Simulation summary

Formula	Space group	System	Functional	Result
Pd2SrBaAs2	No. 164	-	r2SCAN+rVV10	elastic constant (C11) 135 GPa; elastic constant (C12) 79.0 GPa; elastic constant (C13) 36.9 GPa; elastic constant (C33) 92.5 GPa; elastic constant (C44) 29.4 GPa; elastic constant (C14) 3.4 GPa
GaPt3Fe	No. 15	(001) facet, slab thickness = 8.7 Å	r²SCAN	surface energy 1.55 J/m2